Computed values

BaCu2Se2 [I4/mmm], holes
functional: HSE06 with spin–orbit coupling
maximum PF/τ at room temperature: 8.3 ×10¹⁰ W/(m K² s)
maximum PF/τ at 600 K: 30 ×10¹⁰ W/(m K² s)
maximum PF/τ at 900 K: 55 ×10¹⁰ W/(m K² s)

AuRu2O3F6 [Cm]
functional: DFT (r2SCAN)
magnitude of the Au spin magnetic moment with spin-orbit coupling: 0.50 μ_B
total spin magnetization with SOC: 0.94 μB per formula unit

ordered Cs0.25Rb0.75O [#5]
functional: MACE-MPA-0 (machine-learned potential)
Voigt–Reuss–Hill shear modulus: 8.83 GPa
Hill Young's modulus E_H: 23.46 GPa
Γ-point frequency of the computational cell's topmost phonon branch: 767.3 1/cm
CsO–RbO mixing energy (Cmce endmembers as reference): 8.485 meV atom⁻¹
Poisson's ratio from the Hill-averaged bulk and shear moduli: 0.329
longitudinal wave velocity of the polycrystalline aggregate: 3.019 km s⁻¹

CuHfNS [R-3m], (11-20) surface, 9.0 Å film
functional: r2SCAN+D3(BJ)-ATM
computed E_g (direct): 1.138 eV

Nb5S2 [I4/mmm]
functional: r2SCAN+DMFT at 600 K with a fixed double counting, paramagnetic
E_g (DMFT, paramagnetic): 0.0 eV
DMFT mass enhancement: 1.09
γ per formula unit (DMFT): 14.0 mJ/(mol K²)
maximum instantaneous local moment along a single axis (DMFT): 1.71 μ_B
largest long-time local moment (z component, paramagnetic DMFT): 0.09 μ_B

Cu1 Ga3 Sr2 Zn4 [#115]
functional: DFT (r2SCAN)
C11: 118 GPa
C13: 48.1 GPa
C33: 90.3 GPa
C66: 21.3 GPa

Co6 Hf1 Zn6 [#71]
functional: DFT (r2SCAN)
magnitude of the Co spin magnetic moment with spin-orbit coupling: 1.69 μ_B
total spin magnetization with SOC: 9.32 μB per formula unit

MgCoSn [P4/nmm], 119Sn Mössbauer spectrum
functional: DFT (r2SCAN)
Sn isomer shift relative to CaSnO3 or SnO2: 1.76 mm/s
QS(Sn): -0.07 mm/s
EFG V_zz (Sn): 0.83 ×10²¹ V/m²
tin electric field gradient (EFG) asymmetry parameter: 0.18

Al1 As1 Ca2 O6 [#225]
functional: LDA (VWN)
average electron effective mass: 0.34 m_0

Ga3 O14 Sb1 Si2 Sr3 [#150], evaluated at temperature T = 600 K
functional: DFT (r2SCAN)
lattice contribution to the thermal conductivity along a within one grain of size 100 nm: 1.1 W/(m·K)
lattice thermal conductivity along the b axis within a single 100 nm grain: 1.1 W/(m·K)
grain-interior phonon thermal conductivity parallel to c at 100 nm grain size: 1.5 W/(m·K)

Ag2 Al2 Mg1 [#12], +3.6% (001) biaxial strain
functional: EAM (force field)
remark: doubtful: it relaxed to a cell whose proportions differ from the given one's by over 8%
strain energy: 15.87 meV atom⁻¹
mean in-plane normal stress in the tension-positive convention: 3.748 GPa

triclinic cerium pentaphosphate
functional: r2SCAN+U shifted to the HSE06 gap
direct optical absorption onset E_onset at 1 μm⁻¹: 7.00 eV
computed offset of the absorption onset above the band gap: 2.24 eV
direct optical absorption onset E_onset at 10 μm⁻¹: 10.19 eV
linear absorption coefficient (direct transitions, 589 nm): 0.00 per μm
theoretical maximum power conversion efficiency of a 0.5 μm thick solar cell from direct absorption: 0.0 %